{"formula": "ZnSb2F12", "sg": "P-1, No. 2", "xc": "DFT-HSE06", "computed least direct gap [eV]": 6.60, "computed band gap with spin-orbit coupling [eV]": 6.57, "computed least direct gap with spin-orbit coupling [eV]": 6.60}
{"formula": "Li3Ba2TaN4", "sg": "C2/c, No. 15", "case": "holes", "xc": "r2SCAN+SOC", "highest power factor over relaxation time (300 K) [×10¹⁰ W/(m K² s)]": 21, "highest power factor over relaxation time (600 K) [×10¹⁰ W/(m K² s)]": 28, "highest power factor over relaxation time (900 K) [×10¹⁰ W/(m K² s)]": 29}
{"formula": "Au2In3Ga", "sg": "P-4m2, No. 115", "xc": "DFT-r2SCAN", "plasma frequency [eV]": 7.22, "rms Fermi velocity [×10⁵ m/s]": 12.4, "resistivity times mean free path [×10⁻¹⁶ Ω m²]": 12.3, "lowest plasma frequency [eV]": 7.19, "highest plasma frequency [eV]": 7.24, "resistivity times mean free path along best axis [×10⁻¹⁶ Ω m²]": 12.1}
{"formula": "Ca2CrTaO6", "sg": "P21/m, No. 11", "xc": "r2SCAN+U shifted to the HSE06 gap", "refractive index at long wavelengths": 2.09, "electronic permittivity": 4.35, "refractive index at 589 nm": 2.14, "birefringence at long wavelengths": 0.038, "birefringence at 589 nm": 0.042, "Abbe number": 29}
{"formula": "Ni21B6Sb2", "sg": "Fm-3m, No. 225", "xc": "DFT-r2SCAN", "computed band gap [eV]": 0.0}
{"formula": "Mo2WAl3O12", "sg": "C2/m, No. 12", "xc": "CHGNet 0.3.0 (machine-learned potential)", "bulk modulus [GPa]": 156}
{"formula": "CaHF", "sg": "P4222, No. 93", "xc": "DFT-PBEsol", "median energy of the optical transitions [eV]": 8.259, "energy relative to the F-43m order [meV/atom]": -8.131}
{"formula": "Ba2RuO5", "sg": "I4mm, No. 107", "xc": "DFT-r2SCAN", "bulk modulus [GPa]": 55}
{"formula": "Zr3PdNiCuAl3", "sg": "P-6, No. 174", "case": "(11-20) in-plane biaxial strain of +1.5%", "xc": "DFT-HSE06", "density of states within about 0.2 eV of the Fermi level [states/eV per atom]": 0.427, "energy relative to the unstrained cell [meV/atom]": 4.709, "mean in-plane stress, positive in tension [GPa]": 2.885}
{"formula": "Mg3ZrFe8", "sg": "R3m", "xc": "r2SCAN+SOC", "magnetic anisotropy constant [MJ/m³]": -0.22, "magnetic anisotropy energy [meV per magnetic atom]": -0.030, "spin magnetisation [T]": 1.21}
{"formula": "Pt4AsS7", "sg": "P2/m, No. 10", "xc": "DFT-HSE06", "computed band gap [eV]": 1.1}
{"formula": "La3CuSi2", "sg": "Pnma, No. 62", "xc": "DFT-r2SCAN", "states at the Fermi level [per eV per atom]": 0.48}
{"formula": "crystalline Ta3YN4 on amorphous ZrO2", "xc": "r2SCAN with HSE06 band edges", "remark": "a learned potential made the glass; doubtful", "hole barrier [eV]": 4.043}
{"formula": "Mn3FeIr12", "sg": "P4/mmm, No. 123", "xc": "DFT-r2SCAN", "site moments (Fe) [μB]": 3.20}
{"formula": "Pd2Co3In3", "sg": "P-62m, No. 189", "xc": "SOGGA11", "net magnetic moment [μB/atom]": 0.5}
{"formula": "Nb2C", "sg": "P-3m1, No. 164", "xc": "DFT-r2SCAN", "bulk modulus [GPa]": 231}